Computed values

At the hybrid DFT (HSE06) level, the B_Si–B_Si pair in zinc blende SiGe (an ordered alloy) (remark: B_Si–B_Si(-2) can rearrange into a lower defect; B_Si(-1) can rearrange into a lower defect) shows a pair binding energy for (B_Si–B_Si)′′ from B_Si′ + B_Si′ (positive means attraction) of -0.39 eV.
According to DFT (r2SCAN), the H_i–S_O pair in zinc monoxide has a pair binding energy for (S_O–H_i)^• from S_O^× + H_i^• (positive means attraction) of 0.08 eV.
According to hybrid DFT (HSE06), the N_O–F_O pair in α-tin(II) oxide has a pair binding energy for Fermi energy at the valence band edge (positive means attraction) of 0.28 eV, a pair binding energy for Fermi energy at mid-gap (positive means attraction) of 0.28 eV, a pair binding energy for Fermi energy at the conduction band edge (positive means attraction) of 0.28 eV and a pair binding energy for neutral defects (positive means attraction) of 0.89 eV.
According to DFT (r2SCAN), the P_C–F_C pair in 4H-carborundum has a pair binding energy for (F_C–P_C)^•• from F_C^• + P_C^• (positive means attraction) of 0.62 eV, a pair binding energy for (F_C–P_C)^• from F_C^× + P_C^• (positive means attraction) of 1.09 eV and a pair binding energy for (F_C–P_C)^× from F_C′ + P_C^• (positive means attraction) of 1.51 eV.